Calculated properties

r2SCAN predicts that AlCo4B4 (Immm, #71) has a theoretical density of 6.74 g/cm3, an energy above the convex hull of competing phases of 58 meV/atom, a cohesive energy Ec of 5.50 eV atom⁻¹ and a N(EF) of 0.35 per eV per atom.